Crystal	Theory	Remark	Result
P63/mmc Li3As(10-11) on F-43m GaN(100), fit 2	r2SCAN+rVV10 with HSE06 band edges	-	band offset VBM(Li₃As) − VBM(GaN) 0.455 eV; band offset CBM(Li₃As) − CBM(GaN) -1.47 eV
film of monoclinic LaNbO₄ (110) on cubic CaO (100)	r2SCAN+rVV10 with HSE06 band edges	-	band offset VBM(LaNbO₄) − VBM(CaO) -0.80 eV; band offset CBM(LaNbO₄) − CBM(CaO) -0.85 eV
film of cubic KCl (110) on cubic Y₃Al₅O₁₂ (110), coincidence cell 2	r2SCAN+rVV10 with HSE06 band edges	-	band offset VBM(KCl) − VBM(Y₃Al₅O₁₂) -1.10 eV; band offset CBM(KCl) − CBM(Y₃Al₅O₁₂) -0.753 eV
film of rhombohedral KErTe₂ (101̄4) on cubic CdTe (110)	r2SCAN+rVV10 with HSE06 band edges	4f levels left out	band offset VBM(KErTe₂) − VBM(CdTe) 0.637 eV; band offset CBM(KErTe₂) − CBM(CdTe) 0.992 eV
film of t-ZrO₂ (100) on rhombohedral LaAlO₃ (011̄2)	r2SCAN+rVV10 with HSE06 band edges	-	band offset VBM(ZrO₂) − VBM(LaAlO₃) -1.01 eV; band offset CBM(ZrO₂) − CBM(LaAlO₃) -0.56 eV
film of wurtzite-stannite Cu₂CdSiSe₄ (010) on trigonal Mg₃Sb₂ (101̄1)	r2SCAN+rVV10 with HSE06 band edges	-	band offset VBM(Cu₂CdSiSe₄) − VBM(Mg₃Sb₂) -1.32 eV; band offset CBM(Cu₂CdSiSe₄) − CBM(Mg₃Sb₂) -0.26 eV
film of hexagonal K₃Sb (101̄0) on orthorhombic Rb₂PtS₂ (011)	r2SCAN+rVV10 with HSE06 band edges	-	band offset VBM(K₃Sb) − VBM(Rb₂PtS₂) 0.999 eV; band offset CBM(K₃Sb) − CBM(Rb₂PtS₂) -0.543 eV
film of hexagonal LaSeF (101̄0) on cubic CaTe (100)	r2SCAN+rVV10 with HSE06 band edges	-	band offset VBM(LaSeF) − VBM(CaTe) -1.10 eV; band offset CBM(LaSeF) − CBM(CaTe) -0.676 eV
film of M-fergusonite PrNbO₄ (110) on rhombohedral LiRhO₂ (0001)	r2SCAN+rVV10 with HSE06 band edges	4f levels left out	band offset VBM(PrNbO₄) − VBM(LiRhO₂) -1.65 eV; band offset CBM(PrNbO₄) − CBM(LiRhO₂) 0.20 eV
film of cubic C (111) on M-fergusonite PrNbO₄ (010)	r2SCAN+rVV10 with HSE06 band edges	4f levels left out	band offset VBM(C) − VBM(PrNbO₄) 2.62 eV; band offset CBM(C) − CBM(PrNbO₄) 2.68 eV
film of cuprite Cu₂O (111) on layered LiNbO₂ (0001)	r2SCAN+rVV10 with HSE06 band edges	-	band offset VBM(Cu₂O) − VBM(LiNbO₂) -1.32 eV; band offset CBM(Cu₂O) − CBM(LiNbO₂) -1.73 eV
film of SiO₂ (001) (I4̄2d) on cubic SrS (100)	r2SCAN+rVV10 with HSE06 band edges	-	band offset VBM(SiO₂) − VBM(SrS) -3.15 eV; band offset CBM(SiO₂) − CBM(SrS) 1.26 eV
film of cubic LiCl (100) on orthorhombic SrSnO₃ (010)	r2SCAN+rVV10 with HSE06 band edges	-	band offset VBM(LiCl) − VBM(SrSnO₃) -0.420 eV; band offset CBM(LiCl) − CBM(SrSnO₃) 3.90 eV
film of trigonal Ge₂Sb₂Te₅ (0001) on tetragonal Bi₂O₂Se (103)	r2SCAN+rVV10 with HSE06 band edges	-	band offset VBM(Ge₂Sb₂Te₅) − VBM(Bi₂O₂Se) 0.652 eV
R-3m Sr3V2O8(0001) on I-42d SiO2(101)	r2SCAN+rVV10 with HSE06 band edges	-	band offset VBM(Sr₃V₂O₈) − VBM(SiO₂) 1.88 eV; band offset CBM(Sr₃V₂O₈) − CBM(SiO₂) -0.712 eV
film of rhombohedral ScBO₃ (101̄1) on rhombohedral Al₂O₃ (011̄2)	r2SCAN+rVV10 with HSE06 band edges	-	band offset VBM(ScBO₃) − VBM(Al₂O₃) 0.279 eV; band offset CBM(ScBO₃) − CBM(Al₂O₃) -1.60 eV